Computed values

With DFT-r2SCAN, we obtain for NbTa2Ti2B6 (Cmmm, orthorhombic) a mean atomic volume of 10.4 A^3/atom.

With r²SCAN+rVV10, we obtain for LuNiSb(110) with a Cu6Sn5(001) overlayer a closest atomic contact across the interface of 2.47 angstrom and an interface dipole potential step ΔV of 0.65 eV.